Formula, Space group, System, Functional, Remark, net magnetization [Bohr magnetons per atom], observed
Mn3Fe2Si3, Pn-3m, -, r2SCAN, the magnetic order is undecided, 0.00, -
tetragonal ordered CuTe0.5S0.5, P-4m2, -, HSE06, -, 0.00, -
La2LuGa4AlO12, I41/acd, -, r2SCAN, -, 0.00, -
monoclinic Br1 Te2 U1, C2/m, -, r2SCAN+rVV10, -, 0.00, -
monoclinic Ag2 Ba3 Ge4, C2/m, -, r2SCAN, -, 0.04, -
orthorhombic Eu3 Mg5 Si5, Pnma, -, r2SCAN, -, 1.62, -
monoclinic Co1 Hf2, C2/m, -, r2SCAN, -, 0.00, -
La6MgSn, P4/mmm, -, r2SCAN, -, 0.07, -
orthorhombic C2 Ce2 Re1, Pnma, -, r2SCAN, -, 0.00, -
triclinic C5 Co5 Ge1 La6, P-1, -, r2SCAN, -, 0.00, -
tetragonal dicobalt boride, I4/mcm, "ε_[110] = -0.5%, uniaxial", r2SCAN, -, 0.89, unstrained Co2B (I4/mcm): saturation moment per atom = 0.507 μB (printed per 3d atom)
cubic arsenic trisulfide, Fd-3m, -, r2SCAN+rVV10, -, 0.00, -
alpha-VO(HPO4)·2H2O, -, -, r2SCAN+U+rVV10, -, 0.00, -
Y5Fe2Bi, I4/mcm, -, r2SCAN, -, 0.00, -
Magnéli phase V5O9, P-1, -, r2SCAN+U, -, 0.50, -
monoclinic Al3 Fe3 Mn2, Cm, -, r2SCAN, -, 0.00, -
rhombohedral F6 Mo1 Sb1, R-3, in the MoBiF6 lattice, PBEsol, -, 0.38, -
tetragonal Co4 Fe1 Ga2 V1, I4_1/amd, -, r2SCAN, -, 0.88, -
orthorhombic Co1 Pd5, Cmmm, parallel spin alignment, LDA, -, 0.62, -
Mo3O4(PO4)3, P-1, -, r2SCAN+U, -, 0.05, -
monoclinic Ge1 La7 P5, C2/m, -, r2SCAN+rVV10, the magnetic order is undecided, 0.08, -
RbKPuF6, P-31c, -, r2SCAN+U, -, 0.44, -
orthorhombic Al2 Co3 Ge1, Cmmm, -, vdW-DF2, -, 0.24, -
tetragonal O5 S2 Sn2 Y2, I4/mmm, -, r2SCAN+rVV10, -, 0.00, -
orthorhombic Co1 O5 Ra1 Y2, Immm, -, r2SCAN+U, -, 0.00, -
monoclinic O4 Rh1 Ru1, P2_1/c, -, r2SCAN, -, 0.00, -
cubic Au1 Pd7, Fm-3m, -, r2SCAN, -, 0.28, -
tetragonal Al1 Co2 Sc1, P4/mmm, -, r2SCAN, -, 0.00, -
triclinic F6 Mn1, P-1, -, r2SCAN+U+rVV10, -, 0.14, -
NaCu2RuCl8, P-1, -, r2SCAN+U+rVV10, -, 0.00, -
orthorhombic Fe3 Pt1, Immm, -, PBEsol+SOC, -, 2.12, "Fe3 Pt1 (Cu3Au (L1_2) type, ordered, Pm-3m): saturation moment per atom = 2.2 μB (extrapolated to 0 K, magnetization)"
hexagonal Al3 Ir1 Ta2, P6_3/mmc, -, r2SCAN, -, 0.00, -